Compound; Space group; Method; Result
tetragonal InSi2SrTi; P4/mbm; r2SCAN; "unit cell volume (20 atoms) 411.0 Å³; volume per atom 20.55 Å³"
Si4GeSn3; P2; GFN1-xTB (tight binding); "unit cell volume 198.2 Å³; number of atoms in the cell 8"
AuLiAl4; Cccm; PBEsol; "unit cell volume 385.4 Å³; number of atoms in the cell 24; volume per atom 16.06 Å³"
triclinic AsAuF8; P-1; r2SCAN+D4; "unit cell volume (Z = 2) 280.8 Å³; volume per atom 14.04 Å³"
cubic perovskite yttrium monoaluminate; -; LDA; "unit cell volume 48.54 Å³; number of atoms in the cell 5"
NbPd2; Immm; PET-OMat-S (machine-learned potential); "unit cell volume (Z = 2) 95.92 Å³; volume per atom 15.99 Å³"
tetragonal Ni2RhSb; P4/mmm; PBE; unit cell volume (Z = 1) 55.64 Å³
monoclinic Ge3Si5Sn4; Cm; PBEsol; "unit cell volume 638.5 Å³; number of formula units Z 2; volume per atom 26.61 Å³"
monoclinic Hg2SSe; P21/m; PET-OMat-S+D3(BJ) (machine-learned potential); "unit cell volume 203.6 Å³; number of formula units Z 2"
orthorhombic CuInO4Sn; Pmc21; MACE-MPA-0 (machine-learned potential); "unit cell volume 174.1 Å³; number of formula units Z 2; volume per atom 12.44 Å³"
trigonal BaCdO8S2; P321; r2SCAN; unit cell volume (Z = 1) 175.6 Å³
SrScO2; C2/m; r2SCAN; "unit cell volume (Z = 40) 2958 Å³; volume per atom 18.49 Å³"